DFT results

| compound | space group | theory | remark | net magnetic moment per f.u. [μ_B] |
|---|---|---|---|---|
| rhombohedral Fe₂CO | R3̄m | AM05 | another spin order may be lower | 3.86 |
| rhombohedral rubidium thallium chromium fluoride Rb₂TlCr₃F₁₂ | R3̄m | PBE+U | another spin order may be lower | 9.0 |